PET-OMat-S (machine-learned potential) run on GaAl3P2Sb2 (Cm) finished: unit cell volume (16 atoms) = 403.0 Å³
r2SCAN+rVV10 run on RbLiSb2Se4 (Cmcm, no. 63) finished: volume of the unit cell (32 atoms) = 861.1 Å³, volume per atom = 26.91 Å³
PET-OMat-S (machine-learned potential) run on RuCoCu2 (P3m1, no. 156) finished: unit cell volume = 49.20 Å³, number of formula units Z = 1
r²SCAN run on LiMn2CuAs2 (P4_222, no. 93) finished: unit cell volume = 203.9 Å³, number of formula units Z = 2, volume per atom = 16.99 Å³
r2SCAN+rVV10 run on BaCu2Te2 (Pnma, no. 62) finished: volume of the conventional unit cell = 506.6 Å³, number of atoms in the cell = 20
HSE06 run on SnHg2MgTe4 (I-4, no. 82) finished: cell volume V = 601.7 Å³, number of atoms in the cell = 16
HSE06+D3(BJ) run on NbWS2Se2 (P-3m1, no. 164) finished: unit-cell volume (Z = 2) = 221.9 Å³
r²SCAN run on antifluorite Na2O finished: unit-cell volume = 166.2 Å³, number of atoms in the cell = 12
r²SCAN run on Ca5YIn6 (Immm, no. 71) finished: unit-cell volume = 670.1 Å³, number of formula units Z = 2, volume per atom = 27.92 Å³
HSE06 run on PtPd (P6_3/mmc, no. 194) finished: cell volume V (Z = 2) = 59.88 Å³
HSE06 run on Zr2AuAg (Cmmm, no. 65) (remark: doubtful: it relaxed to a cell whose proportions differ from the given one's by over 8%) finished: conventional cell volume (8 atoms) = 157.7 Å³, volume per atom = 19.71 Å³
PET-OMat-S (machine-learned potential) run on FeCo2Rh (Pmm2) (remark: not the ground state) finished: cell volume = 48.30 Å³, number of atoms in the cell = 4
r²SCAN run on MgCaRh2Ge2 (P4mm, no. 99) finished: conventional cell volume (Z = 1) = 112.8 Å³, volume per atom = 18.79 Å³
MACE-MPA-0+D3(BJ) (machine-learned potential) run on InGaAlSb3 (Imm2, no. 44) finished: unit cell volume = 367.5 Å³, number of atoms in the cell = 12
HSE06 run on double perovskite LiLa2TaO6 finished: cell volume (Z = 2) = 259.2 Å³, volume per atom = 12.96 Å³
WC run on Li2PtCl6 (Fm-3m, no. 225) finished: unit cell volume (Z = 4) = 820.9 Å³
PET-MAD-S 1.6+D3(BJ) (machine-learned potential) run on MgZnTe2 (Pmn21) finished: unit cell volume = 243.2 Å³, number of atoms in the cell = 8
MACE-MPA-0 (machine-learned potential) run on HfSiO4 (I4_1/amd, no. 141) finished: cell volume = 264.1 Å³, number of atoms in the cell = 24
r²SCAN run on palmierite-type Ba3Nb2O8 finished: unit cell volume (hexagonal axes, Z = 3) = 678.9 Å³
r2SCAN+rVV10 run on HgC2NH8Br3 (P2_1/m, no. 11) finished: unit-cell volume (Z = 2) = 427.8 Å³, volume per atom = 14.26 Å³
r2SCAN+rVV10 run on Y3CuGe2 (Pnma, no. 62) finished: unit cell volume = 541.2 Å³, number of formula units Z = 4
r²SCAN run on La6Mg23P (Fm-3m, no. 225) finished: unit cell volume = 3131 Å³, number of atoms in the cell = 120
r²SCAN run on In5P2AsBi2 (R3m, no. 160) finished: conventional cell volume (hexagonal axes) = 931.6 Å³, number of atoms in the cell = 30
PET-OMat-S (machine-learned potential) run on Sr3NiSb2O9 (P-3m1) finished: unit-cell volume = 197.6 Å³, number of atoms in the cell = 15, volume per atom = 13.17 Å³